First-principles data

Formula	Space group	Functional	Volume of the conventional unit cell [Å³]	Number of formula units Z
W₃S₅Te	Cm, #8	r2SCAN+D3(BJ)	349.4	2